DFT results

DFT (r2SCAN) run on Ag2GeS3 in No. 36 finished: upper limit of the energy barrier to polarisation reversal = 127 meV per atom, upper bound to the double-well depth of the polar distortion = 127 meV per atom, energy difference ΔE (non-polar reference minus polar structure) = 127 meV per atom